DFT results

$\mathrm{Va_{Sc}}^{0}$ in YScAgCu [P4mm] (32-atom cell) was studied in r2SCAN+SOC, where its electronic density of states near the Fermi level (within about 0.4 eV) equals 0.728 states/eV per atom. $\mathrm{Ge_{C}}$ in Zr$_3$AlC$_2$ MAX phase (25% Ge) was studied in v2-sregTM, where its electronic density of states near the Fermi level (within about 0.4 eV) equals 0.433 states/eV per atom. Within LDA, Nb$_{10}$Ge$_7$ [P$\bar{3}$1m] is found to have an electronic density of states near the Fermi level (within about 0.4 eV) of 0.542 states/eV per atom. Within GGA-PBEsol, Ca$_2$HfIr$_3$ [P6$_3$/mmc] is found to have an electronic density of states near the Fermi level (within about 0.4 eV) of 0.649 states/eV per atom. Within GGA-PBEsol, SrPdFeAs$_2$ [F222] is found to have an electronic density of states near the Fermi level (within about 0.4 eV) of 0.579 states/eV per atom and a largest atomic spin magnetic moment of 2.265 Bohr magnetons. $\mathrm{Tc_{Tl}}^{0}$ in Tl$_2$TcCl$_6$ [Fm$\bar{3}$m] (36-atom cell) was studied in SCAN (remark: doubtful: the average over energy may be far from the value at the Fermi level itself, and can even change the other way), where its electronic density of states near the Fermi level (within about 0.4 eV) equals 0.937 states/eV per atom. Within optB88-vdW, Ta2W2Se7Te [Pm] is found to have an electronic density of states near the Fermi level (within about 0.4 eV) of 0.475 states/eV per atom. Within GGA-PBEsol, $\mathrm{Va_{Y}}^{0}$ in Y$_2$PdGa$_7$ [P$\bar{4}$m2] (30-atom cell) is found to have an electronic density of states near the Fermi level (within about 0.4 eV) of 0.309 states/eV per atom. Within HSE, PdSn$_2$ [Fm$\bar{3}$m] (remark: doubtful) is found to have an electronic density of states near the Fermi level (within about 0.4 eV) of 0.283 states/eV per atom. MgZrCo$_4$ [F$\bar{4}$3m] was studied in LDA, where its electronic density of states near the Fermi level (within about 0.4 eV) equals 1.455 states/eV per atom, its degree of spin polarisation around E$_F$ equals -12.43 % and its largest atomic spin magnetic moment equals 0.202 Bohr magnetons. $\mathrm{Zn_{In}}$ in ordered MgIn$_{0.5}$Ga$_{0.5}$ [P4/mmm] (8.33% Zn) was studied in HSEsol (remark: doubtful), where its electronic density of states near the Fermi level (within about 0.4 eV) equals 0.297 states/eV per atom. Within GGA-PBEsol, Sc$_3$IrZn$_2$ [I4/mmm] (+1% biaxial strain in the (001) plane) is found to have an electronic density of states near the Fermi level (within about 0.4 eV) of 0.603 states/eV per atom, a ΔE vs. the undeformed cell of 1.633 meV per atom and an avg. in-plane stress (+ = tension) of 1.607 GPa. Within GGA-PBEsol, Zr$_6$Ta$_3$Ir$_2$Rh [Cmmm] (+2.25% biaxial strain in the (100) plane, other dimensions held) is found to have an electronic density of states near the Fermi level (within about 0.4 eV) of 0.933 states/eV per atom, a ΔE vs. the undeformed cell of 20.41 meV per atom and an avg. in-plane stress (+ = tension) of 7.460 GPa. Hg substituting for Ga in LaAuGa2Al4 [P4/mmm] (1 in 8) was studied in HSEsol, where its electronic density of states near the Fermi level (within about 0.4 eV) equals 0.193 states/eV per atom. $\mathrm{Bi_{Sn}}$ (site 7 of 8) in ordered Sn$_{0.5}$Ge$_{0.1875}$Si$_{0.3125}$ [Pm] (1 in 16) was studied in GGA-PBEsol, where its electronic density of states near the Fermi level (within about 0.4 eV) equals 0.183 states/eV per atom. Within GGA-PBEsol, $\mathrm{Pt_{Ni}}$ (site 1 of 3) in Ni$_7$Sn [P$\bar{6}$m2] (1 in 21) is found to have an electronic density of states near the Fermi level (within about 0.4 eV) of 1.438 states/eV per atom, a degree of spin polarisation around E$_F$ of -32.66 %, a total magnetic moment per cell of 6.404 Bohr magnetons and a largest atomic spin magnetic moment of 0.578 Bohr magnetons. Y$_2$CoPdC [P4/mmm] was studied in TASK, where its electronic density of states near the Fermi level (within about 0.4 eV) equals 0.416 states/eV per atom. Within HSEsol, ordered Zr$_{0.5}$Ti$_{0.5}$Te$_3$ [P$\bar{1}$] is found to have an electronic density of states near the Fermi level (within about 0.4 eV) of 0.235 states/eV per atom. Within r2SCAN-L, A15 W3Si [Pm-3n] is found to have an electronic density of states near the Fermi level (within about 0.4 eV) of 0.434 states/eV per atom. Within LDA, $\mathrm{In_{Zn}}$ (4-fold site) in Y$_2$AgZn$_3$Ga$_4$ [P$\bar{4}$m2] (1 in 12) is found to have an electronic density of states near the Fermi level (within about 0.4 eV) of 0.336 states/eV per atom. Y$_2$InP [C2/m] was studied in HSE, where its electronic density of states near the Fermi level (within about 0.4 eV) equals 0.391 states/eV per atom. ordered Ta$_4$Al$_{0.5}$Ga$_{0.5}$Ge [P422] (+1.2% biaxial strain in the (001) plane) was studied in LDA, where its electronic density of states near the Fermi level (within about 0.4 eV) equals 0.625 states/eV per atom. Within MS1, AuAg [C2/m] is found to have an electronic density of states near the Fermi level (within about 0.4 eV) of 0.251 states/eV per atom. Within GGA-PBEsol, In$_4$Ga$_3$N$_3$As$_4$ [R3m] is found to have an electronic density of states near the Fermi level (within about 0.4 eV) of 0.104 states/eV per atom.